Simulation summary

| compound | symmetry | system | theory | result |
|---|---|---|---|---|
| CaOBr | C2/m, monoclinic | isolated sheet, 1-layer-thick film | HSE06+D3 | energy of cleavage 0.15 J m-2 |
| Ga4Al3NAs6 | R3m, rhombohedral | - | PBEsol | heat of formation -0.25 eV/atom |
| C4H6N6O5 | P2_1, monoclinic | - | r²SCAN+rVV10 | ΔE_hull 520 meV per atom; cohesive energy per atom 4.37 eV/atom; ρ 1.83 g/cm3 |
| Ni2Cu3Zn2 | P-1, triclinic | - | r2SCAN | intraband plasma frequency 6.37 eV; square root of the mean-square Fermi velocity 6.23 ×10⁵ m/s; bulk resistivity × electron mean free path 7.99 ×10⁻¹⁶ Ω m²; lowest Drude plasma frequency 6.19 eV; plasma frequency along the direction where it is highest 6.59 eV; ρλ product along the best axis 7.60 ×10⁻¹⁶ Ω m² |
| HoCd2 | P6/mmm, hexagonal | (0001) surface plane, terminated by a half layer of Ho over 2 Cd | r2SCAN | directionally averaged tensile surface stress 0.0 N/m |
| FeB-type lanthanum monosilicide | Pnma, orthorhombic | (001) surface plane, terminated by LaSi over LaSi | r2SCAN | directionally averaged tensile surface stress 0.0 N/m |
| RbBeI3 | C2/m, monoclinic | substitutional Br impurity at the I site (Br_I) (3-fold site), substituted fraction x = 1/18 | r2SCAN | substitution energy -0.69 eV |
| K2ReBr4F2 | C2/m, monoclinic | - | r²SCAN+rVV10 | calculated band gap 1.55 eV |